formula  symmetry  functional  unit cell volume (hexagonal axes) [Å³]  number of formula units Z  volume per atom [Å³]
GaSbO3  #148  r2SCAN+rVV10  439.5  6  14.65